r2SCAN meta-GGA gives L12 Ni₃Pd a total spin moment per formula unit of 2.7 μB.
DFT (PBE) gives tetragonal intermetallic YAuAl₃ (#107) a total spin moment per formula unit of 0.00 μB.
HSE06 hybrid DFT gives orthorhombic CsTaTeO₆ (#74) a total spin moment per formula unit of 0.00 μB.
r2SCAN meta-GGA predicts that tetragonal strontium palladium germanide SrPdGe₃ (#107) has a total spin moment per formula unit of 0.00 μB.
r2SCAN meta-GGA predicts that monoclinic barium lutetium aluminum oxide Ba₂LuAlO₅ (#11) has a total spin moment per formula unit of 0.00 μB.
rev-vdW-DF2 gives rhombohedral SiTe (#160) a total spin moment per formula unit of 0.00 μB.
r2SCAN meta-GGA gives rhombohedral MgIn₂Se₂S₂ (#166) a total spin moment per formula unit of 0.00 μB.
r2SCAN meta-GGA predicts that monoclinic potassium cobalt hafnium fluoride KCoHf₂F₁₁ (#12) (remark: another spin order may be lower) has a total spin moment per formula unit of 3.0 μB.
r2SCAN meta-GGA predicts that rhombohedral indium titanium nitride In₂Ti₄N₅ (#166) has a total spin moment per formula unit of 0.00 μB.
DFT (PBEsol) predicts that rhombohedral intermetallic Zr₄Ir₂Co (#166) (remark: another spin order may be lower) has a total spin moment per formula unit of 0.94 μB.
r2SCAN meta-GGA predicts that triclinic Hf₂Ti₃GeO₁₂ (#2) has a total spin moment per formula unit of 0.00 μB.
r2SCAN meta-GGA predicts that tetragonal sodium fluoride NaF₂ (#139) (remark: the magnetic order is undecided) has a total spin moment per formula unit of 1.00 μB.
r2SCAN meta-GGA gives orthorhombic hafnium nickel nitride Hf₈Ni₄N (#74) a total spin moment per formula unit of 0.00 μB.
r2SCAN meta-GGA gives orthorhombic nickel gallium aluminum oxide NiGaAlO₄ (#74) a total spin moment per formula unit of 0.00 μB.
DFT (PBEsol) gives rhombohedral intermetallic MnPt₂Sn₄ (#166) (remark: other calculations of this phase find no net moment) a total spin moment per formula unit of 3.45 μB.
optB88-vdW gives orthorhombic intermetallic Fe₂PdPt₃Ni₂ (#47) a total spin moment per formula unit of 9.04 μB.